{"formula": "Pd₂Ni", "sg": "No. 139", "case": "(1 0 0) slab, 4.1 Å film", "xc": "HSEsol", "calculated E_gap [eV]": 0.00}
{"formula": "Li₇NbO₆", "sg": "No. 146", "case": "holes", "xc": "r2SCAN with spin–orbit coupling", "Seebeck coefficient at 900 K and a carrier concentration of 1e+18 cm⁻³ [μV/K]": 855, "Seebeck coefficient at 900 K and a carrier concentration of 1e+19 cm⁻³ [μV/K]": 656, "Seebeck coefficient at 900 K and a carrier concentration of 1e+20 cm⁻³ [μV/K]": 459, "Seebeck coefficient at 900 K and a carrier concentration of 1e+21 cm⁻³ [μV/K]": 268}
{"formula": "double perovskite Eu₂HoTaO₆", "case": "at 600 K", "xc": "r²SCAN", "force from third-order IFCs as % of that from second-order IFCs at classical thermal displacements": 23, "100 × τ_4ph⁻¹/τ_total⁻¹ for heat-carrying modes": 13, "percent of lattice heat conduction due to interband phonon tunneling": 26}
{"formula": "Y2Pt3Pd3", "sg": "Pmmm", "xc": "WC", "mean density of states in a window of roughly ±0.2 eV centred on EF [states/eV per atom]": 0.722}